| crystal | space group | functional | result |
|---|---|---|---|
| Pa1 Pt3 | P6_3/mmc, No. 194 | MACE-MPA-0 (machine-learned potential) | volume of the conventional unit cell (8 atoms) 145.5 Å³ |
| F9 Ir2 Pd1 | P321, No. 150 | r2SCAN | volume of the conventional unit cell (12 atoms) 163.3 Å³ |
| LiSbTe2 | P-3m1 | PBEsol | volume of the conventional unit cell (Z = 1) 109.8 Å³; volume per atom 27.45 Å³ |
| ordered LaMg2.5Zn1.5 | C2, No. 5 | r2SCAN | volume of the conventional unit cell (20 atoms) 482.3 Å³ |
| In3SbTe2 (IST) | P-3m1, No. 164 | optB86b-vdW | volume of the conventional unit cell (6 atoms) 176.9 Å³ |
| C1 N4 Zr2 | P-3m1, No. 164 | vdW-DF | volume of the conventional unit cell 91.73 Å³; number of atoms in the cell 7; volume per atom 13.11 Å³ |
| Ca4SiO2 | P4mm | r2SCAN | volume of the conventional unit cell (Z = 10) 1336 Å³ |
| C3 Sc4 | I-43d, No. 220 | r2SCAN | volume of the conventional unit cell (28 atoms) 375.9 Å³ |
| BeTe | F-43m | LDA | volume of the conventional unit cell 171.6 Å³; number of atoms in the cell 8 |
| Pb1 Se2 Sn3 Te2 | Cmmm, No. 65 | r2SCAN | volume of the conventional unit cell 489.1 Å³; number of formula units Z 2 |
| Sn2CGe | R3m | SevenNet-l3i5 (machine-learned potential) | volume of the conventional unit cell (hexagonal axes) 245.6 Å³; number of formula units Z 3 |
| O16 Ti7 W1 | P1, No. 1 | r2SCAN | volume of the conventional unit cell 235.5 Å³; number of atoms in the cell 24 |